Computed values

compound  system  theory  remark  Seebeck coefficient at 300 K (doping 1e+18 per cm³) [μV/K]  Seebeck coefficient at 300 K (doping 1e+19 per cm³) [μV/K]  Seebeck coefficient at 300 K (doping 1e+20 per cm³) [μV/K]  Seebeck coefficient at 300 K (doping 1e+21 per cm³) [μV/K]
anduoite (RuAs₂)  conduction electrons  r2SCAN with spin–orbit coupling  The undoped crystal's own electrons and holes change the coefficient by 10 μV/K or more up to 10¹⁸ per cm³ at 600 K and up to 10¹⁹ at 900 K, and the second set's often at heavier doping and lower temperature too. Those values hang on the gap, and on giving electrons and holes the same relaxation time. r2SCAN usually makes a gap too narrow. HSE06 gives these bands a gap of 0.97 eV  -543  -346  -162  -47